Computed values

cubic Co1 Fe1 Ga1 Ir1 in F-43m, cubic was studied in DFT (r2SCAN), where its colour CIELAB (L*) equals 82.
Within r²SCAN+rVV10 with HSE06 band edges, Cd vacancy in MgCd7Te8 in F-43m (site 4b at 0.5 0.5 0.5) (remark: further charges may be stable) is found to have a unpaired electrons (charge +2) of 0.00, a unpaired electrons (charge -1) of 1 and a unpaired electrons (charge -2) of 0.00.
orthorhombic Ca4 Ge3 Ni4 in Cmcm, orthorhombic was studied in DFT (r2SCAN), where its volume equals 19 Å³ per atom.
Au2AgGa in P4/mmm was studied in DFT (r2SCAN), where its reflectance (450 nm) equals 66 %, its reflectance (550 nm) equals 70 %, its reflectance (633 nm) equals 72 % and its reflectance (650 nm) equals 72 %.
monoclinic C4H16I4N2O2Pb in P21/c, monoclinic was studied in r²SCAN+rVV10, where its electron effective mass equals 0.38 electron masses.
La on Zr's site next to Mg on Zr's site in monoclinic ZrO2 in P21/c was studied in PBE0 (remark: the host may rearrange around La_Zr–Mg_Zr(0); the host may rearrange around La_Zr–Mg_Zr(-1)), where its transition level above valence band (0/-1) equals 1.33 eV.
tetragonal (NH4)2CuBr4·2H2O in P42/mnm, tetragonal was studied in hybrid DFT (HSE06), where its sizes of the largest moments within atomic spheres (Cu) equals 0.70 μB.
Nowotny–Juza LiCdAs was studied in DFT (r2SCAN), where its mean Bader basin volume (Li) equals 3.9 Å³, its mean Bader basin volume (Cd) equals 23.6 Å³ and its mean Bader basin volume (As) equals 34.4 Å³.
Within Boltzmann equation in r²SCAN+rVV10, with Hg's mass set to 65.4, orthorhombic Hg1 Te3 Zn2 in Imm2, orthorhombic (temperature: 300, mass of: Hg, mass: 65.4) is found to have a share of the lattice thermal conductivity that is tunnelling between modes at 300 K by the Boltzmann equation in r2SCAN, with one element's mass changed of 2.72 %, a share of the heat-carrying phonons' scattering that is by four-phonon collisions at 300 K by the Boltzmann equation in r2SCAN, with one element's mass changed of 32.5 %, a free path beyond which half of the heat is carried at 300 K by the Boltzmann equation in r2SCAN, with one element's mass changed of 69.7 nm, a lattice thermal conductivity along a at 300 K by the Boltzmann equation in r2SCAN, with one element's mass changed of 3.81 W/(m K), a lattice thermal conductivity along b at 300 K by the Boltzmann equation in r2SCAN, with one element's mass changed of 4.12 W/(m K) and a lattice thermal conductivity along c at 300 K by the Boltzmann equation in r2SCAN, with one element's mass changed of 3.76 W/(m K).
Within DFT (r2SCAN), cubic Fe7 Pt1 in Im-3m, cubic is found to have a magnetic moment of 2.5 μB per atom.
BaHfF6 in Cmme was studied in GW (G0W0@r²SCAN), where its computed least direct gap equals 11.67 eV, its quasiparticle weight at valence top equals 0.80, its quasiparticle weight at conduction bottom equals 0.87, its computed band gap with spin-orbit coupling equals 11.50 eV and its computed least direct gap with spin-orbit coupling equals 11.56 eV.
tetragonal Cu4 Pd15 Sc1 in P4/mmm, tetragonal was studied in revTPSS, where its magnetic moment equals 0.0 μB per atom.
Within DFT (r2SCAN), BaCu2As2 in I4/mmm is found to have a resistivity at 300 K of a square wire 8 nm wide in r2SCAN of 51.6 μΩ cm.
The (110) surface of Y3Ru2Au in P4/mmm (12.0 Å film) was studied in hybrid DFT (HSE06) (remark: doubtful), where its density of states within about 0.2 eV of the Fermi level equals 0.515 states/eV per atom.
Within r²SCAN+rVV10, a film of NbFeSb(100) on SrTiO3(100) is found to have a work of separation of 2.03 J/m², a shortest distance across of 1.81 Å and an interface dipole of -0.04 eV.
V4O7 in P-1 was studied in r²SCAN+D3, where its longitudinal speed of sound equals 8.39 km/s, its transverse speed of sound equals 4.30 km/s and its Debye temperature equals 664 K. In experiments on it, the Debye temperature is 729 K.
Within DFT (r2SCAN), trigonal Ba4 Ir2 O9 in P-3m1, trigonal is found to have a sizes of spin moments (with spin-orbit coupling, Ir) of 0.73 μB and a net spin moment (with spin-orbit coupling) of 3.63 μB per formula unit.
Within SevenNet-l3i5 (machine-learned potential), trigonal Cd2 O1 S1 in P3m1, trigonal (at 1 GPa) is found to have a lowest optical phonon at the zone centre (negative if imaginary) of 41.69 cm⁻¹.
Within DFT (r2SCAN), tetragonal Be2 Cu1 Ga1 Se4 in I-42m, tetragonal is found to have a mean static permittivity of 9.2, a mean polar phonon of 46 meV and a mean phonon of 29 meV.
monoclinic C2H5CuO4P in P21/c, monoclinic was studied in r²SCAN+rVV10, where its hole mass (along b) equals 6.9 m_e, its hole mass (at 17° from the normal to the ab plane) equals 27 m_e and its hole mass (at 17° from a) equals 48 m_e.
Within DFT (r2SCAN), tetragonal B4 Ru4 Y1 in I41/acd, tetragonal is found to have a field gradient Vzz (Y) of -3.65 ×10²¹ V/m², a field gradient's asymmetry (Y) of 0.14, a field gradient Vzz (Ru) of -5.60 ×10²¹ V/m², a field gradient's asymmetry (Ru) of 0.90, a quadrupole coupling size (Ru) of 62.3 MHz and a highest NQR line (Ru) of 16.7 MHz.
tetragonal In1 N1 Sc2 V1 in P4/mmm, tetragonal was studied in DFT (r2SCAN), where its absorption of a small sphere in water (400 to 700 nm) equals 13 μm²/μm³ and its absorption of a small sphere in water (700 to 1350 nm) equals 5.2 μm²/μm³.
Within DFT (r2SCAN), trigonal As4 B1 Ga1 Sb2 in P3m1, trigonal is found to have a density of states within about 0.2 eV of the Fermi level of 0.383 states/eV per atom.
Within DFT (PBEsol), orthorhombic Cr2 V3 W7 in Immm, orthorhombic (+2.4% isotropic strain within the (100) plane) is found to have a lowest optical phonon at the zone centre (negative if imaginary) of 114.1 cm⁻¹.